Zr4Cu2In5 (I4/mmm) | r2SCAN meta-GGA | cell volume (Z = 2) 446.4 Å³
orthorhombic AuSnSb2 (Cmmm) | GGA-PBEsol | unit cell volume 201.8 Å³ | number of atoms in the cell 8
tetragonal La4Co3IrGe4 (I-42m) | HSE06 hybrid DFT (remark: doubtful) | volume of the unit cell (Z = 2) 528.9 Å³
rhombohedral LuRhH6 (R-3m) | GGA-PBEsol | volume of the conventional unit cell (hexagonal axes) 181.9 Å³ | number of atoms in the cell 24